First-principles data

[r2SCAN] SnCdF6 (space group R-3), at 300 K: lattice thermal conductivity along the a axis within a single 100 nm grain = 1.8 W/(m·K), phonon thermal conductivity in the b direction inside one 100 nm grain = 1.8 W/(m·K), phonon thermal conductivity in the c direction inside one 100 nm grain = 2.4 W/(m·K)
[r2SCAN] RuCa2K3O6 (space group C2/m), at 300 K: lattice thermal conductivity along the a axis within a single 100 nm grain = 4.4 W/(m·K), phonon thermal conductivity in the b direction inside one 100 nm grain = 3.8 W/(m·K), phonon thermal conductivity in the c direction inside one 100 nm grain = 3.4 W/(m·K)